In experiments on Bi2S3 (Pnma), the static permittivity is 100 (single crystal). Calculations on bismuthinite (bismuth(III) sulfide) with r2SCAN+rVV10 yield a static permittivity of 66. Calculations on Co<sub>2</sub>Ge<sub>2</sub>Ni (No. 127) with PBEsol+DMFT yield a largest lasting moment of a d shell in the paramagnet of 0.153 μB, a largest instantaneous moment of a d shell of 1.359 μB and a mass enhancement of the quasiparticles of 1.485. Calculations on P-43m Cu3NbSe4(100) on P4/nmm BiOCl(001) with r2SCAN+rVV10 yield a shortest distance across of 2.37 Å. With r²SCAN, we obtain for CaZn2Ti8O19 (P1) an energy of formation of -3.1 eV/atom. With HSE06+SOC, we obtain for the interface of AlAs with Al<sub>0.75</sub>In<sub>0.25</sub>As, strained to AlP<sub>0.625</sub>Sb<sub>0.375</sub> (001) an electron barrier from the first layer into the second of 0.169 eV, a hole barrier from the first layer into the second of -0.163 eV, a calculated first layer's gap of 1.901 eV and a calculated second layer's gap of 1.908 eV. Calculations on Ge<sub>2</sub>OSc<sub>2</sub>Sr<sub>2</sub> (No. 139) with r²SCAN yield a quadrupole coupling size (Sc) of 10.0 MHz, a highest NQR line (Sc) of 2.06 MHz, a field gradient Vzz (Ge) of -0.16 ×10²¹ V/m², a field gradient's asymmetry (Ge) of 0.00, a quadrupole coupling size (Ge) of 0.738 MHz and a highest NQR line (Ge) of 0.123 MHz. Calculations on AgO<sub>12</sub>P<sub>3</sub>Sn<sub>2</sub> (No. 167) with r²SCAN yield an energy above hull of 0.0 meV/atom, a cohesive energy of 5.05 eV/atom, a density of 4.28 g/cm³ and a formation energy with spin-orbit coupling of -2.064 eV/atom. With r²SCAN, we obtain for LaScGe3 (P63/mmc) a states at the Fermi level of 0.51 per eV per atom. Calculations on Ca<sub>3</sub>PbSn<sub>2</sub>Te<sub>6</sub> (No. 12) ((001) plane strained biaxially by +1%, remaining dimensions unchanged) with r2SCAN+SOC yield a calculated smallest direct gap of 0.165 eV. Calculations on N<sub>4</sub>SrWZn<sub>2</sub> (No. 121) with r²SCAN yield an energy above hull of 65 meV/atom, a cohesive energy of 4.62 eV/atom, a density of 7.02 g/cm³ and a formation energy with spin-orbit coupling of -0.630 eV/atom. Calculations on YNbRu2 (Fm-3m) with r²SCAN yield a unscreened plasma energy of free electrons of 2.76 eV, a lowest plasmon of 13.00 eV, a sunlight absorbed by an opaque piece of 41 %, a daylight through a 10 nm film of 19 % and a mean interband ε2 from 800 to 2500 nm of 52. Calculations on FeB-type zirconium monogermanide (at a pressure of 4 GPa) with SCAN yield a volume of 18 Å³/atom. Calculations on a-Te-Ge-As (36 at.% Ge and 22 at.% As, balance Te) with r2SCAN with HSE06's shift (remark: a learned potential made the glass) yield a refractive index at 1550 nm of 4.366. With HSE, we obtain for AgGaP<sub>2</sub>S<sub>6</sub> (No. 5) a calculated band gap of 2.0 eV. With r²SCAN, we obtain for AgCuO<sub>8</sub>S<sub>2</sub> (No. 12) an energy of formation of -1.1 eV/atom. Calculations on the (100) surface of InPt<sub>3</sub> (No. 139) (film thickness 4.1 Å) with r2SCAN+SOC yield a surface energy of 1.6 J/m2. Calculations on antimony(III) telluride (Sb<sub>2</sub>Te<sub>3</sub>) (No. 12) (temperature: 600, bands: hse06, carriers: electrons, doping: 19) with AMSET without the carriers' screening of phonons (r2SCAN's bands fitted to HSE06's, with spin-orbit coupling) yield a share of polar phonons in the pure crystal's scattering of electrons at 600 K of 90 %, a rate at which polar phonons scatter electrons in the pure crystal at 600 K of 58.9 per ps, a conductivity with 10¹⁹ electrons per cm³ at 600 K by AMSET of 184 S/cm and a Seebeck coefficient with 10¹⁹ electrons per cm³ at 600 K by AMSET of -313 μV/K. With r²SCAN, we obtain for Ru<sub>2</sub>Y<sub>5</sub> (No. 15) an elastic constant (C46) of -1.7 GPa. Calculations on GaAl3N4 (P3m1) (at 15 GPa) with r²SCAN yield a lowest optical phonon at the zone centre (negative if imaginary) of 134.1 cm⁻¹, a mean lattice thermal conductivity at 300 K of 206.5 W/(m K), a lattice thermal conductivity across the c axis at 300 K of 253.4 W/(m K), a lattice thermal conductivity along the c axis at 300 K of 112.6 W/(m K) and a mean lattice thermal conductivity at 300 K with a single isotope of each element of 217.2 W/(m K). Calculations on caesium ruthenate (Cs<sub>2</sub>RuO<sub>4</sub>) (No. 62) with r²SCAN yield a largest atomic moment of 0.79 μB, a magnetisation of 0.00 T and a lead of parallel spins over the best other order of -2 meV per magnetic atom. Calculations on Ge<sub>2</sub>O<sub>6</sub>SnZn (No. 15) with r²SCAN yield a hole mass (at 21° from c) of 2.0 m_e, a hole mass (along b) of 2.6 m_e and a hole mass (at 11° from [101]) of 9.4 m_e. Calculations on Ge-site Ga in phenacite-type germanium(IV) nitride with HSE yield a transition level above valence band (0/-1) of 0.84 eV and a transition level below conduction band (0/-1) of 2.86 eV. With r2SCAN+rVV10 and r2SCAN, we obtain for Sr2MgSbAs (Cmc21) an electron Frohlich coupling of 0.856, an electron polaron binding of 20 meV, an electron polaron mass of 0.41 m_e, a hole Frohlich coupling of 1.07, a hole polaron binding of 25 meV and a hole polaron mass of 0.66 m_e. Calculations on Ag on Mg's site in AgMg2InSe4 (Cm) (site 2a at 0.23 0 0.58) with r2SCAN+rVV10 with HSE06 band edges (remark: further charges may be stable) yield a transition level above valence band (0/-1) of 0.39 eV and a transition level below conduction band (0/-1) of 0.77 eV. Calculations on Ba<sub>2</sub>Br<sub>2</sub>Te (No. 164) with HSE yield a calculated band gap of 3.7 eV. With r2SCAN+rVV10 shifted to the HSE06 gap, we obtain for TiSeO3F2 (P21/c) a refractive index at 589 nm (at 26° from c) of 1.92, a refractive index at 589 nm (at 48° from a) of 1.93 and a refractive index at 589 nm (along b) of 2.08. With r²SCAN, we obtain for Ni<sub>3</sub>Pd (No. 139) a volume of 12 Å³/atom. Calculations on HfO<sub>6</sub>Sr<sub>2</sub>Ta (No. 225) with r²SCAN yield a mean Bader basin volume (Sr) of 16.9 Å³, a mean Bader basin volume (Hf) of 9.9 Å³, a mean Bader basin volume (Ta) of 9.5 Å³ and a mean Bader basin volume (O) of 13.7 Å³. With r2SCAN+rVV10, we obtain for a film of CsCl-type TmTl(111) on stannite Cu<sub>2</sub>CdGeTe<sub>4</sub>(001) (remark: this method failed a lab check: work of separation) a work of separation of 2.14 J/m². Calculations on MoN<sub>5</sub>Sc<sub>3</sub> (No. 2) with r²SCAN yield a volume of 12 Å³/atom. With r²SCAN, we obtain for RhSbTe (No. 14) a states at Fermi level with spin-orbit coupling of 0.10 per eV per atom. Calculations on C11b tungsten disilicide with Eliashberg theory (on r2SCAN's linear response, with PBEsol's spin-orbit correction) yield a Sommerfeld coefficient γ in r2SCAN, with any correction for spin-orbit coupling of 0.48 mJ/(mol K²), a superconducting temperature by anisotropic Eliashberg theory in r2SCAN, with any correction for spin-orbit coupling of 0.0 K, an electron-phonon coupling λ of 0.08, a superconducting temperature by isotropic Eliashberg theory of 0.0 K, a product of λ and the phonons' mean square energy in r2SCAN, with any correction for spin-orbit coupling of 80 meV² and a logarithmic mean energy of the phonons that couple in r2SCAN, with any correction for spin-orbit coupling of 24.5 meV.